DFT results

tetragonal Y2O2Te (yttrium oxytelluride) (No. 139), point defect H(i) | HSE | charge-state transition level (+/−) referenced to the VBM: 0.53 eV | charge-state transition level (+/−) under the CBM: 1.12 eV